Simulation summary

crystal & symmetry & system & functional & remark & heat of solution from its element [eV] \\
\hline
Ru$_9$Zn$_7$Sb$_8$ & Fm-3m & Te at infinite dilution & r2SCAN & it replaces Sb; with a chemical potential of -0.47 eV for the replaced atom & -0.50 \\
Mn5Si3-type pentatitanium trisilicide & - & Sb at infinite dilution & r2SCAN & it replaces Si; with a chemical potential of -2.13 eV for the replaced atom & -1.21 \\